Computed values

crystal	space group	system	functional	unrelaxed formation energy [eV]	change of net moment [μB]
Sr<sub>3</sub>Ga<sub>3</sub>SbSi<sub>2</sub>O<sub>14</sub>	No. 150	neutral gallium vacancy, Ga-rich	r2SCAN	11.05	1
GdRe<sub>4</sub>Si<sub>2</sub>	No. 58	neutral rhenium vacancy, site 4g at 0.15 0.39 0, Re-rich	r2SCAN	3.36	0.1
orthorhombic La<sub>2</sub>TiO<sub>5</sub>	-	neutral titanium vacancy, Ti-rich	r2SCAN	16.72	2
Ti<sub>2</sub>AlC	No. 166	neutral carbon vacancy, C-rich	r2SCAN	3.36	0.0
HgGa4As4Se	R3m	neutral Hg vacancy, Hg-rich	r2SCAN+rVV10	2.16	0.0
NbPdSi	No. 62	neutral silicon vacancy, Si-rich	r2SCAN	3.13	0.0
ScSb<sub>3</sub>S<sub>6</sub>	No. 11	neutral sulfur vacancy, site 2e at 0.11 0.25 0.43, S-rich	r2SCAN+rVV10	2.12	0.0
defect chalcopyrite zinc gallium telluride	-	neutral gallium vacancy, site 2c at 0 0.5 0.25, Ga-rich	r2SCAN+rVV10	3.32	1